Simulation summary

formula; symmetry; functional; result
Ba3Pt4Zn4; I-43m; r2SCAN meta-GGA; "CIE 1976 lightness 76; color coordinate a* -3; CIELAB b* 2; CIELAB chroma C* 4"
Y₂NbIr₄Ga₃; P4̄m2; r2SCAN meta-GGA; "bare intraband plasma frequency ħω_p 2.94 eV; lowest principal unscreened plasma frequency 2.47 eV; lowest bulk plasmon energy 15.45 eV; solar absorptance α_s (opaque) 47 %; luminous transmittance of a 10 nm thick film 24 %; width of the photon-energy range with hyperbolic dispersion 0.00 eV"